1. Ta3Ir (Pm-3n): MS2 volume of the unit cell 133.4 Å³, number of atoms in the cell 8, volume per atom 16.68 Å³
2. α-lanthanum(III) sulfide: DFT (r2SCAN) volume of the unit cell 504.6 Å³, number of atoms in the cell 20, volume per atom 25.23 Å³
3. InBi (indium monobismuthide) (C2/m): SevenNet-l3i5 (machine-learned potential) volume of the unit cell 125.5 Å³, number of formula units Z 2
4. hcp niobium metal (P6_3/mmc): DFT (r2SCAN) volume of the unit cell 37.11 Å³, number of atoms in the cell 2